Within ab initio molecular dynamics (r2SCAN, at a learned potential's melting point), MgAu2In2 in Pmmn (remark: with its light atoms made heavier) is found to have a mean self-diffusion coefficient D of the liquid at the calculated melting temperature from ab initio molecular dynamics of 0.8 10⁻⁵ cm²/s.

tetragonal Ti₄MnPd₃ in P4/mmm was studied in r2SCAN meta-GGA, where its average partial charge on titanium by Bader partitioning equals 1.27 e, its average partial charge on manganese by Bader partitioning equals -1.26 e and its average partial charge on palladium by Bader partitioning equals -1.27 e.

CoFe4In3O12 in P63/mmc was studied in r2SCAN+U, where its incompressibility equals 188 GPa.

Within r2SCAN meta-GGA, TiAl3-type TaPd₃ (101) (top layer Pd, then Ta) is found to have a work function φ of 4.52 eV.

rhombohedral ordered LaMg₁.₅Zn₁.₅ in R3m was studied in r2SCAN meta-GGA, where its shear modulus G equals 31.1 GPa, its Young's modulus (Y) equals 77.4 GPa, its Poisson ratio equals 0.25, its density equals 4.94 g/cm3, its hydrostatic bulk modulus equals 50.6 GPa and its universal anisotropy equals 0.14.

Within r2SCAN meta-GGA, tetragonal CrB (112) is found to have a specific surface energy of 2.79 J/m².

Within r2SCAN+U, monoclinic Ba₂Ti₆O₁₃ in C2/m is found to have a B/G of 1.96, a v_l of 6.96 km/s, a v_t of 3.83 km/s, an average elastic wave velocity v_m of 4.27 km/s, a Debye temperature of 543 K and a minimum lattice thermal conductivity of 1.5 W/(m K).

monoclinic HBr₃ in P2₁/m was studied in DFT-LDA, where its cell volume per atom equals 24.0 A^3/atom.

hexagonal BaRh₃Pb₂ in P6/mmm was studied in PBEsol+DMFT, where its maximum PM-phase persistent d-shell moment equals 0.054 μB, its largest unscreened (instantaneous) d-shell local moment equals 1.113 μB and its mass enhancement factor equals 1.124.

Within r2SCAN with spin–orbit coupling, CrFe2Ni in Cmm2 is found to have a μ_orb of Cr (spins ∥ b) of -0.010 μB, a μ_orb of Ni (spins ∥ b) of 0.028 μB, a local orbital moment on Cr for spin quantisation along the c axis of 0.000 μB and a local orbital moment on Ni for spin quantisation along the c axis of 0.025 μB.

monoclinic Cu₄MnSi₂S₇ in C2 was studied in r2SCAN meta-GGA, where its electron effective mass m* equals 7.30 m₀.

Within r2SCAN+rVV10, Y6P2Te3Se in C2/m is found to have an elastic stiffness constant C44 of 79.0 GPa, an elastic stiffness constant C55 of 41.3 GPa, an elastic stiffness constant C66 of 35.8 GPa, an elastic stiffness constant C15 of 17.4 GPa, an elastic stiffness constant C25 of -11.3 GPa and an elastic stiffness constant C35 of -8.9 GPa.